Sc3Fe2RhGe3 (Amm2) by DFT (r2SCAN) => fractional change in magnetic moment per fractional change in volume 1.13, hydrostatic bulk modulus 115 GPa
MnCoPtGa (F4̄3m) by DFT (r2SCAN) => fractional change in magnetic moment per fractional change in volume 0.47, hydrostatic bulk modulus 180 GPa
Y₆MnSb₂ (P6̄2m) by r²SCAN+rVV10 => fractional change in magnetic moment per fractional change in volume 0.60, hydrostatic bulk modulus 59.1 GPa
Mn2PtCu (I-4m2) by DFT (r2SCAN) => fractional change in magnetic moment per fractional change in volume 0.56, hydrostatic bulk modulus 145 GPa